1. Te7Se2O18 (C2, no. 5): a learned potential, harmonic, at constant volume, on a structure that the potential relaxed and DFT didn't harmonic heat capacity at 298 K by a learned potential 524 J/(mol K)
2. tetragonal TlInSe2, element: Tl: a learned potential, harmonic, at constant volume, on a structure that the potential relaxed and DFT didn't harmonic heat capacity at 298 K by a learned potential 96.8 J/(mol K)